Computed values

We ran AM05 on Re (Pm-3n, cubic) and found that its cell volume is 117.6 Å³ and its number of atoms in the cell is 8.

We ran HSE06+D3 on BiS2 (C2/m) and found that its cell volume is 539.3 Å³, its number of atoms in the cell is 24 and its volume per atom is 22.47 Å³.

When Ni2SiO4 spinel is calculated with HSE06, the cell volume is 521.3 Å³ and the number of atoms in the cell is 56.

When SrSn2Se4 (Fdd2) is calculated with r2SCAN0 (remark: it relaxed far from the starting structure), the cell volume is 6991 Å³, the number of formula units Z is 32 and the volume per atom is 31.21 Å³.

We ran PET-OMAD-S (machine-learned potential) on BiLa4As2Te (P2/m, monoclinic) and found that its cell volume is 252.1 Å³ and its number of atoms in the cell is 8.

When hcp Cd is calculated with optB88-vdW (remark: doubtful: it relaxed to a cell whose proportions differ from the given one's by over 8%), the cell volume (2 atoms) is 43.97 Å³.

When SnSi7 (P-4m2) is calculated with PET-OMat-S (machine-learned potential), the cell volume (8 atoms) is 176.4 Å³.

When Al3InSbAs3 (Pmm2, orthorhombic) is calculated with PET-OMat-S (machine-learned potential), the cell volume (8 atoms) is 212.6 Å³.

We ran PBEsol on FeCrTa2 (P4/mmm, tetragonal) and found that its cell volume is 56.04 Å³, its number of formula units Z is 1 and its volume per atom is 14.01 Å³.

When Pb5SnSi2 (P3m1, trigonal) is calculated with PBE, the cell volume is 291.2 Å³ and the number of formula units Z is 1.

When InAgSeTe (R3m, rhombohedral) is calculated with r2SCAN, the cell volume (hexagonal axes, Z = 3) is 375.9 Å³.

When Cs2AgPbBr6 (I4/m) is calculated with SevenNet-0 (machine-learned potential), the cell volume is 756.2 Å³, the number of formula units Z is 2 and the volume per atom is 37.81 Å³.